Nb₂Mn₄Ga₃C₃ (C2/m) by DFT (r2SCAN) (remark: the magnetic order is undecided) → largest atomic moment 2.37 μB, magnetisation 0.00 T, size of the spin polarisation at Fermi level 0.00 %, lead of parallel spins over the best other order -3.4 meV per magnetic atom
YMo₃(BO₃)₄ (R32) by r2SCAN+U → shear modulus 48 GPa, Young's modulus 132 GPa
CF₅NS₂ (P1̄), -1% biaxial strain in the (100) plane by r2SCAN+D3(BJ) → energy relative to the unstrained cell 0.682 meV/atom, mean in-plane stress, positive in tension -0.243 GPa
zinc-blende GeSi (F-43m) by DFT (r2SCAN) → change of the gap with temperature near 300 K at a fixed lattice, with r2SCAN's phonons -0.264 meV/K
PdPtGe (P63mc) by DFT (r2SCAN) → energy of formation -0.47 eV/atom
CoCuO₃ (C2/m) by CHGNet 0.3.0 (machine-learned potential) → volume 10.0 Å³/atom
Ag2PdF5 (Immm) by DFT (r2SCAN) → distance to the next valence band of its spin 0.76 eV
Sr₂CaP₂ (Ibam), H at an interstitial site by r2SCAN+rVV10 with HSE06 band edges → transition level above valence band (+1/-1) 0.86 eV, transition level below conduction band (+1/-1) 1.10 eV